compound, symmetry, functional, static refractive index n(0), electronic dielectric constant, refractive index at 589 nm, long-wavelength birefringence, optical anisotropy Δn (589 nm), energy at which direct absorption first reaches 1 per micrometre [eV]
CrLiO₄Pb, Imma, r2SCAN+U shifted to the HSE06 gap, 2.16, 4.68, 2.29, 0.095, 0.136, 2.69
Mn5W(PO4)6, P1, r2SCAN+U shifted to the HSE06 gap, 1.89, 3.56, 2.09, 0.071, 0.216, 1.95